We ran GGA-PBEsol on Pb7In3O2 [Cmmm] and found that its volume of the unit cell is 607.0 Å³ and its number of formula units Z is 2.

We ran r2SCAN+rVV10 on K<sub>3</sub>BiS<sub>3</sub> [P2<sub>1</sub>3] and found that its volume of the unit cell is 821.8 Å³ and its number of formula units Z is 4.

We ran r²SCAN on VReO<sub>6</sub> [P4mm] and found that its volume of the unit cell is 108.6 Å³ and its number of atoms in the cell is 8.

We ran GGA-PBEsol on Li2LaSi2C [I4/mmm] and found that its volume of the unit cell (Z = 2) is 209.4 Å³ and its volume per atom is 17.45 Å³.

We ran r²SCAN on BaCu<sub>2</sub>SnGe [P4/nmm] and found that its volume of the unit cell is 215.6 Å³, its number of formula units Z is 2 and its volume per atom is 21.56 Å³.

When TaGa [Cmcm] is calculated with MACE-MPA-0 (machine-learned potential), the volume of the unit cell is 130.4 Å³ and the number of formula units Z is 4.

When Rb<sub>2</sub>MgMnF<sub>6</sub> [P4/mmm] is calculated with r²SCAN (remark: not the ground state), the volume of the unit cell is 142.1 Å³ and the number of formula units Z is 1.

When RbGdIn<sub>2</sub>I<sub>6</sub> [R3] is calculated with GGA-PBEsol, the volume of the unit cell (hexagonal axes) is 1370 Å³ and the number of formula units Z is 3.

When Ta2Nb2Mn [Fmmm] is calculated with HSE, the volume of the unit cell (20 atoms) is 327.9 Å³ and the volume per atom is 16.39 Å³.

When WMoB<sub>2</sub> [Amm2] is calculated with r²SCAN, the volume of the unit cell is 82.56 Å³ and the number of formula units Z is 2.

When SrCoNO<sub>2</sub> [P4/mmm] is calculated with PET-OMat-S (machine-learned potential), the volume of the unit cell is 58.30 Å³, the number of atoms in the cell is 5 and the volume per atom is 11.66 Å³.

When Pd<sub>3</sub>S<sub>8</sub> [R-3] is calculated with r²SCAN, the volume of the unit cell (hexagonal axes) is 605.2 Å³ and the number of formula units Z is 3.